DFT results

| formula | space group | case | method | result | experiment |
|---|---|---|---|---|---|
| VH (vanadium monohydride) | #66 | - | PBEsol+DMFT | electronic specific heat coefficient 1.892 mJ/(mol K²) | - |
| FeRh₃Ga₄ | #123 | - | r²SCAN | E above hull 55 meV/atom; cohesion energy 4.58 eV per atom; DOS at the Fermi level 0.31 per eV per atom; bare electronic specific heat coefficient γ 5.76 mJ/(mol K²); ρ 10 g/cm^3 | - |
| Ba₃Sb₂ (tribarium diantimonide) | #164 | - | r2SCAN+rVV10 | C_V,m at 50 K 83.0 J/(mol K); C_V,m at 100 K 111.5 J/(mol K); C_V,m at 200 K 121.0 J/(mol K); C_V,m at 298 K 123.0 J/(mol K); C_V,m at 600 K 124.5 J/(mol K); C_V,m at 1000 K 124.5 J/(mol K) | - |
| Ca₅Al₂Si₂N₈ | #60 | - | r²SCAN | S_vib(50 K) 8 J/(mol K); S_vib(100 K) 53 J/(mol K); S_vib(200 K) 168 J/(mol K); S_vib(298 K) 275 J/(mol K); S_vib(600 K) 517 J/(mol K); S_vib(1000 K) 721 J/(mol K) | - |
| Zr5NbRu6 | Immm | - | r²SCAN | E above hull 17 meV/atom; cohesion energy 6.69 eV per atom; DOS at the Fermi level 0.41 per eV per atom; bare electronic specific heat coefficient γ 11.6 mJ/(mol K²); ρ 9.39 g/cm^3 | - |
| WIr | P4/mmm | - | r²SCAN | S(298.15 K) 71.58 J/(mol K) | - |
| Cs2P2Se6 | Immm | - | r2SCAN+rVV10 | S_vib(50 K) 94 J/(mol K); S_vib(100 K) 196 J/(mol K); S_vib(200 K) 331 J/(mol K); S_vib(298 K) 420 J/(mol K); S_vib(600 K) 587 J/(mol K); S_vib(1000 K) 713 J/(mol K) | - |
| AsTeSe₃ | #11 | - | r2SCAN+rVV10 | E above hull 87 meV/atom; cohesion energy 2.72 eV per atom; DOS at the Fermi level 0.20 per eV per atom; bare electronic specific heat coefficient γ 2.35 mJ/(mol K²); ρ 5.56 g/cm^3; formation energy with SOC 0.013 eV per atom | - |
| Ba₅Mg₄In | #123 | - | r²SCAN | E above hull 49 meV/atom; cohesion energy 2.09 eV per atom; DOS at the Fermi level 0.77 per eV per atom; bare electronic specific heat coefficient γ 18.2 mJ/(mol K²); ρ 3.62 g/cm^3 | - |
| infinite-layer SrCuO₂ | - | - | PBEsol+DMFT | electronic specific heat coefficient 2.848 mJ/(mol K²) | - |
| BaMn₂Sn₂ | #139 | - | r²SCAN | S_vib(50 K) 32.0 J/(mol K); S_vib(100 K) 86.0 J/(mol K); S_vib(200 K) 160.5 J/(mol K); S_vib(298 K) 208.0 J/(mol K); S_vib(600 K) 294.0 J/(mol K); S_vib(1000 K) 357.0 J/(mol K) | - |
| Ca2In8Ga | P4/mmm | - | r²SCAN | cohesion energy 2.66 eV per atom; DOS at the Fermi level 0.40 per eV per atom; bare electronic specific heat coefficient γ 10.3 mJ/(mol K²); ρ 6.24 g/cm^3 | - |
| In₄PAs₂Sb | #82 | - | GGA-PBEsol | min. optical phonon freq. at Γ (imag. as negative) 46.73 cm^-1; coefficient of linear expansion at 300 K averaged over the three principal axes 4.575 ppm/°C; Grüneisen parameter at 300 K 0.547; heat capacity at constant pressure (300 K) 189.60 J/(mol K); S(298.15 K) 310.80 J/(mol K) | - |
| wurtzite ZnSe | P63mc | at 2 GPa | PET-OMAD-S (machine-learned potential) | S(298.15 K) 71.88 J/(mol K) | ZnSe (F-43m) at ambient pressure: standard entropy = 16.8 cal/(mol K) (298 K) |
| InSeS | P21/c | - | r2SCAN+rVV10 | C_V,m at 50 K 25.8 J/(mol K); C_V,m at 100 K 48.0 J/(mol K); C_V,m at 200 K 65.1 J/(mol K); C_V,m at 298 K 70.2 J/(mol K); C_V,m at 600 K 73.5 J/(mol K); C_V,m at 1000 K 74.4 J/(mol K) | - |
| Ti₂NbZn | #139 | - | PBEsol+DMFT | electronic specific heat coefficient 13.572 mJ/(mol K²) | - |